DFT results

r2SCAN run on La3SiO2N3 (Fmm2) finished: K/μ = 1.94, longitudinal sound velocity = 6.01 km s⁻¹, transverse acoustic velocity = 3.32 km s⁻¹, mean sound speed = 3.70 km s⁻¹, Debye temperature θ_D = 453 K, minimal lattice thermal conductivity (k_min) = 1.2 W/m-K
r2SCAN run on MgCrB₄ (P6/mmm) (remark: metallic, and in good metals electrons carry most of the heat) finished: K/μ = 1.09, longitudinal sound velocity = 10.1 km s⁻¹, transverse acoustic velocity = 6.49 km s⁻¹, mean sound speed = 7.13 km s⁻¹, Debye temperature θ_D = 1031 K, minimal lattice thermal conductivity (k_min) = 3.0 W/m-K
r2SCAN run on Ca₂Pd₄AuSn₃ (P4̄m2) (remark: metallic, and in good metals electrons carry most of the heat) finished: K/μ = 8.00, longitudinal sound velocity = 3.41 km s⁻¹, transverse acoustic velocity = 1.11 km s⁻¹, mean sound speed = 1.27 km s⁻¹, Debye temperature θ_D = 136 K, minimal lattice thermal conductivity (k_min) = 0.41 W/m-K
r2SCAN+rVV10 run on C8H13I2NO (P21) finished: K/μ = 2.40, longitudinal sound velocity = 2.74 km s⁻¹, transverse acoustic velocity = 1.42 km s⁻¹, mean sound speed = 1.59 km s⁻¹, Debye temperature θ_D = 209 K, minimal lattice thermal conductivity (k_min) = 0.60 W/m-K
r2SCAN+U run on wolframite-type ferric niobate finished: K/μ = 2.55, longitudinal sound velocity = 7.56 km s⁻¹, transverse acoustic velocity = 3.84 km s⁻¹, mean sound speed = 4.30 km s⁻¹, Debye temperature θ_D = 577 K, minimal lattice thermal conductivity (k_min) = 1.7 W/m-K
r2SCAN run on Ba₂Sn₃ (Cmce) (remark: metallic, and in good metals electrons carry most of the heat) finished: K/μ = 2.00, longitudinal sound velocity = 3.11 km s⁻¹, transverse acoustic velocity = 1.70 km s⁻¹, mean sound speed = 1.90 km s⁻¹, Debye temperature θ_D = 172 K, minimal lattice thermal conductivity (k_min) = 0.33 W/m-K
r2SCAN run on Ba₂CaCrO₆ (Fm3̄m) finished: K/μ = 1.95, longitudinal sound velocity = 6.17 km s⁻¹, transverse acoustic velocity = 3.41 km s⁻¹, mean sound speed = 3.80 km s⁻¹, Debye temperature θ_D = 471 K, minimal lattice thermal conductivity (k_min) = 1.3 W/m-K
r2SCAN run on La₂Pd₂Ge (C2/c) (remark: metallic, and in good metals electrons carry most of the heat) finished: K/μ = 3.34, longitudinal sound velocity = 3.85 km s⁻¹, transverse acoustic velocity = 1.78 km s⁻¹, mean sound speed = 2.01 km s⁻¹, Debye temperature θ_D = 211 K, minimal lattice thermal conductivity (k_min) = 0.52 W/m-K
r2SCAN run on SrCoNiGe₂ (I4̄m2) (remark: metallic, and in good metals electrons carry most of the heat) finished: K/μ = 1.41, longitudinal sound velocity = 4.60 km s⁻¹, transverse acoustic velocity = 2.77 km s⁻¹, mean sound speed = 3.07 km s⁻¹, Debye temperature θ_D = 349 K, minimal lattice thermal conductivity (k_min) = 0.83 W/m-K
r2SCAN run on VW₃B₄ (Pmm2) (remark: metallic, and in good metals electrons carry most of the heat) finished: K/μ = 1.57, longitudinal sound velocity = 6.88 km s⁻¹, transverse acoustic velocity = 4.04 km s⁻¹, mean sound speed = 4.48 km s⁻¹, Debye temperature θ_D = 618 K, minimal lattice thermal conductivity (k_min) = 1.8 W/m-K
r2SCAN run on Sb₂O(SO₄)₂ (P4₁2₁2) finished: K/μ = 1.18, longitudinal sound velocity = 3.28 km s⁻¹, transverse acoustic velocity = 2.07 km s⁻¹, mean sound speed = 2.28 km s⁻¹, Debye temperature θ_D = 276 K, minimal lattice thermal conductivity (k_min) = 0.68 W/m-K
r2SCAN run on CaCuMg14O16 (Pmmm) finished: K/μ = 1.36, longitudinal sound velocity = 9.21 km s⁻¹, transverse acoustic velocity = 5.62 km s⁻¹, mean sound speed = 6.20 km s⁻¹, Debye temperature θ_D = 868 K, minimal lattice thermal conductivity (k_min) = 2.5 W/m-K